* ScCo2AlC in Cmcm: DFT (r2SCAN) energy above hull 170 meV/atom, cohesive energy 5.24 eV/atom, states at Fermi level 0.56 per eV per atom, unenhanced Sommerfeld coefficient 6.55 mJ/(mol K²), density 5.35 g/cm³